DFT results

Cu5 Nb1 (space group Cmmm, No. 65) by DFT-PBEsol → volume of the conventional unit cell (12 atoms) 150.2 Å³
Na1 Rh1 Se2 (space group R-3m, No. 166) by r2SCAN-L → cell volume V (hexagonal axes, Z = 3) 244.9 Å³
VRu2NiSi2 (space group Pmc21) by DFT-PBE → conventional cell volume 152.3 Å³, number of formula units Z 2
TlSnBi (space group P3m1) by PET-OMAD-S (machine-learned potential) → volume of the unit cell (3 atoms) 85.66 Å³
Au1 Cu1 Ni2 Pb4 (space group P2/m, No. 10) by DFT (r2SCAN) → volume of the conventional unit cell 165.6 Å³, number of atoms in the cell 8, volume per atom 20.71 Å³
Ge2 Hf1 N8 Si3 (space group Pm, No. 6) by DFT-PBEsol → cell volume V (Z = 1) 168.8 Å³, volume per atom 12.06 Å³
Ag15 Al7 B8 Gd1 H1 O32 (space group P1, No. 1) by DFT (r2SCAN) → unit-cell volume (64 atoms) 698.2 Å³
Ba3CdSn4O12 (space group Pmm2) by DFT-PBEsol → cell volume 275.4 Å³, number of atoms in the cell 20
Br1 In1 (space group Fm-3m, No. 225) by DFT-PBE → unit-cell volume 301.2 Å³, number of formula units Z 4, volume per atom 37.65 Å³
Ga1 In1 O3 (space group R-3, No. 148) by DFT (r2SCAN) → cell volume V (hexagonal axes, 30 atoms) 335.8 Å³
K1 La1 O6 Zr2 (space group Amm2, No. 38) by DFT-PBE → volume of the unit cell (20 atoms) 289.5 Å³
CuBSeS (space group Pna21) by DFT (r2SCAN) → volume of the unit cell 248.3 Å³, number of atoms in the cell 16
GaSiAsSe (space group R3m) by DFT (r2SCAN) → conventional cell volume (hexagonal axes) 297.7 Å³, number of atoms in the cell 12
In4AlAsSb4 (space group R3m) by PET-OMat-S (machine-learned potential) → volume of the conventional unit cell (hexagonal axes) 1015 Å³, number of formula units Z 3
PbPo (space group F-43m) by DFT (r2SCAN) → cell volume (8 atoms) 408.7 Å³
Pd3 W1 (space group R-3m, No. 166) by DFT (r2SCAN) → unit-cell volume (hexagonal axes) 362.6 Å³, number of atoms in the cell 24, volume per atom 15.11 Å³